DFT results

Compound  Symmetry  System  Method  Remark  Result  lab value
YCo3  R-3m  -  DFT-r2SCAN  -  E above hull 53 meV per atom; cohesive energy (E_coh) 4.65 eV/atom; DOS(EF) 0.61 per eV per atom; bare Sommerfeld coefficient 5.80 mJ/(mol K²); volumetric mass density 6.61 g/cm3  -
Na4MnPu3Se8  R-3m  -  r2SCAN+rVV10  -  E above hull 5 meV per atom; cohesive energy (E_coh) 4.12 eV/atom; DOS(EF) 0.55 per eV per atom; bare Sommerfeld coefficient 20.6 mJ/(mol K²); volumetric mass density 6.24 g/cm3; SOC-corrected formation energy -1.562 eV/atom  -
Ca(VO)2(PO4)2  Fdd2  -  r2SCAN+U  -  Cv(50 K) 26 J/(mol K); Cv(100 K) 92 J/(mol K); Cv(200 K) 190 J/(mol K); Cv(298 K) 248 J/(mol K); Cv(600 K) 326 J/(mol K); Cv(1000 K) 354 J/(mol K)  -
CaAl2S4  Fddd  -  DFT-r2SCAN  -  Cv(50 K) 30.8 J/(mol K); Cv(100 K) 78.4 J/(mol K); Cv(200 K) 129.5 J/(mol K); Cv(298 K) 149.8 J/(mol K); Cv(600 K) 168.0 J/(mol K); Cv(1000 K) 172.2 J/(mol K)  -
Li2CN2  I4/mmm  -  DFT-r2SCAN  -  Cv(50 K) 7.0 J/(mol K); Cv(100 K) 25.0 J/(mol K); Cv(200 K) 60.0 J/(mol K); Cv(298 K) 80.0 J/(mol K); Cv(600 K) 104.5 J/(mol K); Cv(1000 K) 115.0 J/(mol K)  -
BaAgIn  Pnma  -  DFT-r2SCAN  -  E above hull 46 meV per atom; cohesive energy (E_coh) 2.86 eV/atom; DOS(EF) 0.31 per eV per atom; bare Sommerfeld coefficient 2.19 mJ/(mol K²); volumetric mass density 6.70 g/cm3  -
Ba3Si6O12N2  P-3  -  DFT-r2SCAN  -  phonon entropy at 50 K 37 J/(mol K); phonon entropy at 100 K 115 J/(mol K); phonon entropy at 200 K 271 J/(mol K); phonon entropy at 298 K 405 J/(mol K); phonon entropy at 600 K 713 J/(mol K); phonon entropy at 1000 K 980 J/(mol K)  -
Ca2LaTaO6  Pc  -  a learned potential, harmonic, at constant volume, without any electrons' part, on a structure that the potential relaxed and DFT didn't  -  harmonic heat capacity at 298 K by a learned potential 199 J/(mol K)  -
HfMn3B2  P6/mmm  -  DFT-r2SCAN  -  E above hull 158 meV per atom; cohesive energy (E_coh) 5.12 eV/atom; DOS(EF) 0.44 per eV per atom; bare Sommerfeld coefficient 6.24 mJ/(mol K²); volumetric mass density 9.02 g/cm3; SOC-corrected formation energy -0.377 eV/atom  -
B20 manganese silicide  P2_13  -  PBEsol+DMFT at 600 K with a fixed double counting, paramagnetic  -  charge gap of the paramagnetic DMFT solution 0.0 eV; DMFT mass enhancement 2.10; DMFT-calculated electronic heat capacity coefficient per f.u. 13.3 mJ/(mol K²); largest instantaneous local magnetic moment along one axis from DMFT 2.05 μB; maximum single-axis long-lived local moment of the paramagnetic phase from DMFT 0.80 μB  band gap = 0 eV (a metal, no gap), Sommerfeld coefficient = 36 mJ/(mol K²) (B20, helical magnetic state)
Zr2CoCu  Fm-3m  -  DFT-r2SCAN  -  E above hull 43 meV per atom; cohesive energy (E_coh) 5.20 eV/atom; DOS(EF) 0.64 per eV per atom; bare Sommerfeld coefficient 6.04 mJ/(mol K²); volumetric mass density 7.46 g/cm3  -
CaIrPtGe2  P4/nmm  -  DFT-r2SCAN  -  E above hull 0.0 meV per atom; cohesive energy (E_coh) 5.33 eV/atom; DOS(EF) 0.36 per eV per atom; bare Sommerfeld coefficient 4.25 mJ/(mol K²); volumetric mass density 10.41 g/cm3; SOC-corrected formation energy -0.780 eV/atom  -
La4Ni3In16  P4/mmm  -  DFT-r2SCAN  -  E above hull 23 meV per atom; cohesive energy (E_coh) 3.43 eV/atom; DOS(EF) 0.42 per eV per atom; bare Sommerfeld coefficient 22.5 mJ/(mol K²); volumetric mass density 7.73 g/cm3  -
CaLaIn2  Fm-3m  -  DFT-r2SCAN  -  E above hull 7 meV per atom; cohesive energy (E_coh) 3.32 eV/atom; DOS(EF) 0.61 per eV per atom; bare Sommerfeld coefficient 5.72 mJ/(mol K²); volumetric mass density 5.70 g/cm3  -
L12 NbZn3  Pm-3m  -  DFT-r2SCAN  -  Cv(50 K) 24.4 J/(mol K); Cv(100 K) 63.6 J/(mol K); Cv(200 K) 88.0 J/(mol K); Cv(298 K) 94.4 J/(mol K); Cv(600 K) 98.4 J/(mol K); Cv(1000 K) 99.2 J/(mol K)  -
BiCuO4  Cmmm  -1% biaxial strain in the (001) plane  PBEsol+DMFT  -  γ 9.210 mJ/(mol K²)  -
Ca5Au5Zn2  C2/m  -  DFT-r2SCAN  -  E above hull 70 meV per atom; cohesive energy (E_coh) 3.23 eV/atom; DOS(EF) 0.50 per eV per atom; bare Sommerfeld coefficient 14.2 mJ/(mol K²); volumetric mass density 7.70 g/cm3; SOC-corrected formation energy -0.697 eV/atom  -
Co2NiSi3P6  C2  at 8 GPa  PBEsol+DMFT  -  γ 19.67 mJ/(mol K²)  -
LaGa2Al4  Cmmm  -  DFT-r2SCAN  -  E above hull 75 meV per atom; cohesive energy (E_coh) 3.74 eV/atom; DOS(EF) 0.49 per eV per atom; bare Sommerfeld coefficient 8.12 mJ/(mol K²); volumetric mass density 4.78 g/cm3  -
Mn2Al3  I4/mmm  -  DFT-r2SCAN  -  E above hull 35 meV per atom; cohesive energy (E_coh) 3.70 eV/atom; DOS(EF) 0.34 per eV per atom; bare Sommerfeld coefficient 4.00 mJ/(mol K²); volumetric mass density 4.46 g/cm3  -
Co2PdNi9  P4/mmm  -  PBEsol+DMFT  -  γ 285.8 mJ/(mol K²)  -
C36 MgNi2  -  -  DFT-r2SCAN  -  E above hull 0.0 meV per atom; cohesive energy (E_coh) 3.84 eV/atom; DOS(EF) 0.75 per eV per atom; bare Sommerfeld coefficient 5.28 mJ/(mol K²); volumetric mass density 6.14 g/cm3  -
V6CoIr  Pm-3  -  DFT-r2SCAN  -  E above hull 13 meV per atom; cohesive energy (E_coh) 5.33 eV/atom; DOS(EF) 0.56 per eV per atom; bare Sommerfeld coefficient 10.56 mJ/(mol K²); volumetric mass density 8.93 g/cm3; SOC-corrected formation energy -0.353 eV/atom  -
Y2Pt6Ge  C2/m  -  DFT-r2SCAN  -  E above hull 8 meV per atom; cohesive energy (E_coh) 6.17 eV/atom; DOS(EF) 0.36 per eV per atom; bare Sommerfeld coefficient 7.65 mJ/(mol K²); volumetric mass density 14.56 g/cm3; SOC-corrected formation energy -0.996 eV/atom  -
GdNiP2  P4/nmm  -  PBEsol+DMFT  -  γ 9.552 mJ/(mol K²)  -
HfPd6Ga  P4/mmm  -  DFT-r2SCAN  -  E above hull 1 meV per atom; cohesive energy (E_coh) 4.93 eV/atom; DOS(EF) 0.31 per eV per atom; bare Sommerfeld coefficient 5.84 mJ/(mol K²); volumetric mass density 12.08 g/cm3; SOC-corrected formation energy -0.703 eV/atom  -
NiAgCu2(100) surface  I4/mmm  7.5 Å film  PBEsol+DMFT  -  γ 9.936 mJ/(mol K²)  -
iron-hafnium-boron metallic glass (74 at.% Fe, 11 at.% Hf and 15 at.% B)  -  -  DFT-r2SCAN  a learned potential made the glass  vibrational entropy at 300 K 3.32 k_B per atom; zero-point energy (ZPE) 43.6 meV per atom  -
Ac4Si2Cl3  P-3m1  -  r2SCAN+rVV10  -  E above hull 27 meV per atom; cohesive energy (E_coh) 4.88 eV/atom; DOS(EF) 0.26 per eV per atom; bare Sommerfeld coefficient 5.58 mJ/(mol K²); volumetric mass density 6.07 g/cm3; SOC-corrected formation energy -1.654 eV/atom  -
Sr4PdPt  I41/amd  -  DFT-r2SCAN  -  E above hull 28 meV per atom; cohesive energy (E_coh) 3.39 eV/atom; DOS(EF) 0.14 per eV per atom; bare Sommerfeld coefficient 1.98 mJ/(mol K²); volumetric mass density 5.34 g/cm3; SOC-corrected formation energy -0.547 eV/atom  -
rhombohedral BiFeO3  R3c  -  r2SCAN+U  -  phonon entropy at 50 K 12.0 J/(mol K); phonon entropy at 100 K 34.5 J/(mol K); phonon entropy at 200 K 80.5 J/(mol K); phonon entropy at 298 K 118.0 J/(mol K); phonon entropy at 600 K 196.5 J/(mol K); phonon entropy at 1000 K 258.0 J/(mol K)  -
Sc2FeAlC  P4/mmm  at 9 GPa  PBEsol+DMFT  -  γ 8.340 mJ/(mol K²)  -